{"compound": "Ta18.8Hf8Y4O69.1 glass", "method": "r2SCAN+rVV10", "remark": "a learned potential made the glass", "density [g/cm3]": 7.961, "tensile modulus [GPa]": 115.862, "⟨CN_cation⟩": 6.190, "average bond length [Å]": 2.069, "formation energy per atom [eV per atom]": -3.303}
{"compound": "Ca4CoCuAg2N2", "space_group": "I4/mmm, tetragonal", "method": "r2SCAN", "density [g/cm3]": 4.729, "average nearest-neighbor distance [Å]": 2.351, "a-axis length [Å]": 7.099, "average distance from the Ca site to its 2 nearest neighbors [Å]": 2.510}
{"compound": "Ni2Si3", "space_group": "P63/mmc", "method": "r2SCAN", "density [g/cm3]": 5.22, "energy relative to competing phases [meV atom⁻¹]": 15, "E_coh [eV per atom]": 5.05, "total DOS at the Fermi energy [per eV per atom]": 0.27}
{"compound": "Ti3Mn2Ni5Sb5", "space_group": "Imm2, orthorhombic", "method": "r2SCAN", "density [g/cm3]": 7.42, "energy relative to competing phases [meV atom⁻¹]": 0, "E_coh [eV per atom]": 4.31, "total DOS at the Fermi energy [per eV per atom]": 0.35}
{"compound": "Fe4Pt6CoNi", "space_group": "P4/mmm, tetragonal", "system": "2/2 superlattice", "method": "r2SCAN", "density [g/cm3]": 15.29, "average nearest-neighbor distance [Å]": 2.664, "a-axis length [Å]": 2.715, "cell length c [Å]": 44.55, "average distance between Ni and its 12 nearest neighbours [Å]": 2.664, "average distance between Co and its 12 nearest neighbours [Å]": 2.678}
{"compound": "Ge23.3Zr10O66.7 glass", "method": "r2SCAN+rVV10", "remark": "a learned potential made the glass", "density [g/cm3]": 4.398, "tensile modulus [GPa]": 74.712, "⟨CN_cation⟩": 4.845, "average bond length [Å]": 1.908, "formation energy per atom [eV per atom]": -2.276}
{"compound": "Y3AgAl", "space_group": "Cmcm, orthorhombic", "method": "r2SCAN", "density [g/cm3]": 5.11}
{"compound": "Mn4Rh3Te4", "space_group": "P-43m, cubic", "method": "r2SCAN", "density [g/cm3]": 7.68, "energy relative to competing phases [meV atom⁻¹]": 63, "E_coh [eV per atom]": 3.92, "total DOS at the Fermi energy [per eV per atom]": 0.39}
{"compound": "Sc3PbO", "space_group": "Pm-3m, cubic", "method": "r2SCAN+rVV10", "density [g/cm3]": 6.76, "energy relative to competing phases [meV atom⁻¹]": 99, "E_coh [eV per atom]": 5.25, "total DOS at the Fermi energy [per eV per atom]": 1.00}
{"compound": "Ti24.7Al5.8Bi2.1Nb1.7O65.6 glass", "method": "r2SCAN+rVV10", "remark": "a learned potential made the glass", "density [g/cm3]": 4.348, "tensile modulus [GPa]": 130.271, "⟨CN_cation⟩": 5.652, "average bond length [Å]": 1.968, "formation energy per atom [eV per atom]": -3.158}
{"compound": "Ni34Mn3O40", "space_group": "I4/mmm, tetragonal", "method": "r2SCAN+U", "density [g/cm3]": 6.40, "energy relative to competing phases [meV atom⁻¹]": 7}
{"compound": "ZrTiPd", "space_group": "Amm2", "method": "r2SCAN", "density [g/cm3]": 7.52, "energy relative to competing phases [meV atom⁻¹]": 49, "E_coh [eV per atom]": 5.25, "total DOS at the Fermi energy [per eV per atom]": 1.12}
{"compound": "Cs2BiSb", "space_group": "P21/c, monoclinic", "method": "r2SCAN", "density [g/cm3]": 4.98, "energy relative to competing phases [meV atom⁻¹]": 1, "E_coh [eV per atom]": 2.12}
{"compound": "Ti4CrMnInAl", "space_group": "P4/mmm, tetragonal", "method": "r2SCAN", "density [g/cm3]": 5.88, "energy relative to competing phases [meV atom⁻¹]": 71, "E_coh [eV per atom]": 4.13, "total DOS at the Fermi energy [per eV per atom]": 0.46}
{"compound": "ZnSiSb2", "space_group": "I-42d, tetragonal", "method": "r2SCAN+rVV10", "density [g/cm3]": 5.16, "energy relative to competing phases [meV atom⁻¹]": 40, "E_coh [eV per atom]": 3.02}
{"compound": "MnFe2Si", "space_group": "P4/mmm, tetragonal", "method": "PBEsol", "density [g/cm3]": 7.391, "average nearest-neighbor distance [Å]": 2.491, "a-axis length [Å]": 3.524, "cell length c [Å]": 3.523, "average distance between Si and its 12 nearest neighbours [Å]": 2.491}
{"compound": "ordered HgAs1.5P0.5", "space_group": "P21, monoclinic", "method": "r2SCAN", "density [g/cm3]": 6.90, "E_coh [eV per atom]": 2.12}
{"compound": "Pd2AuCu3", "space_group": "P4/mmm, tetragonal", "method": "r2SCAN", "density [g/cm3]": 12.21, "average nearest-neighbor distance [Å]": 2.594, "a-axis length [Å]": 3.046, "cell length c [Å]": 8.804, "average distance from the Au site to its 14 nearest neighbors [Å]": 2.805}
{"compound": "Ti3Al5", "space_group": "Pmmm, orthorhombic", "method": "r2SCAN", "density [g/cm3]": 3.65, "energy relative to competing phases [meV atom⁻¹]": 14, "E_coh [eV per atom]": 4.45, "total DOS at the Fermi energy [per eV per atom]": 0.52}
{"compound": "AuGe7V16O48", "space_group": "P1", "method": "HSE06", "density [g/cm3]": 5.17, "energy relative to competing phases [meV atom⁻¹]": 82}
{"compound": "Cr0.375Ca0.625O", "space_group": "Fm-3m, cubic", "system": "statistically disordered mixed crystal", "method": "r2SCAN", "remark": "The cell didn't keep the structure that is given, since it was strained by 5%, so its values are those of a distorted form", "density [g/cm3]": 3.98, "volume in excess of the Vegard's law prediction [%]": 2.7}
{"compound": "AgZnGaS3", "space_group": "Cm, monoclinic", "method": "r2SCAN", "density [g/cm3]": 4.49, "energy relative to competing phases [meV atom⁻¹]": 22, "E_coh [eV per atom]": 3.39}
{"compound": "silicon-antimony-tellurium-selenium glass (27 at.% Si, 28 at.% Sb, 10 at.% Te and 35 at.% Se)", "method": "r2SCAN+rVV10", "remark": "a learned potential made the glass", "density [g/cm3]": 4.423, "tensile modulus [GPa]": 23.637, "average atomic coordination": 2.840, "average bond length [Å]": 2.527, "formation energy per atom [eV per atom]": -0.133}
{"compound": "ZnMoB4C16N16", "space_group": "P-3m1, trigonal", "method": "r2SCAN+rVV10", "density [g/cm3]": 1.84, "energy relative to competing phases [meV atom⁻¹]": 576, "E_coh [eV per atom]": 5.92}
{"compound": "amorphous Zr54Ta24Ti22 oxide", "method": "r2SCAN+rVV10", "remark": "a learned potential made the glass", "density [g/cm3]": 5.85}
{"compound": "TiNb4", "space_group": "Fmmm, orthorhombic", "method": "r2SCAN", "density [g/cm3]": 7.79}
{"compound": "CoRhSb4", "space_group": "Pc", "method": "r2SCAN", "density [g/cm3]": 8.494, "average nearest-neighbor distance [Å]": 2.558, "a-axis length [Å]": 6.583, "b-axis length [Å]": 6.496, "cell length c [Å]": 6.640, "β (conventional cell) [degrees]": 116.7}
{"compound": "C14H10Cu2N6O", "space_group": "Pc, monoclinic", "method": "r2SCAN+rVV10", "density [g/cm3]": 1.77}
{"compound": "MoPt3", "space_group": "C2/m, monoclinic", "method": "r2SCAN", "density [g/cm3]": 18.64, "energy relative to competing phases [meV atom⁻¹]": -1, "E_coh [eV per atom]": 5.99, "total DOS at the Fermi energy [per eV per atom]": 0.64}
{"compound": "(Hf0.88Si0.12)O2 glass", "method": "r2SCAN+rVV10", "remark": "a learned potential made the glass", "density [g/cm3]": 8.72}
{"compound": "Mn2Co2GaAl3", "space_group": "C2/m, monoclinic", "method": "r2SCAN", "density [g/cm3]": 6.20, "energy relative to competing phases [meV atom⁻¹]": 80, "E_coh [eV per atom]": 4.02, "total DOS at the Fermi energy [per eV per atom]": 0.22}
{"compound": "ordered Cs0.875Li0.125Pb", "space_group": "C2/c, monoclinic", "method": "r2SCAN+rVV10", "density [g/cm3]": 5.97, "energy relative to competing phases [meV atom⁻¹]": 39, "E_coh [eV per atom]": 2.36}